Calculated properties

DFT (r2SCAN) gives trigonal KHgCdF6 [P312] an E_hull of 107 meV/atom, a cohesive energy of 2.87 eV atom⁻¹, a total DOS at the Fermi energy of 0.82 per eV per atom, an unrenormalized Sommerfeld coefficient γ0 of 17.28 mJ/(mol K²), a D_calc of 4.73 g/cm3 and a ΔHf (incl. SOC) of -2.019 eV atom⁻¹.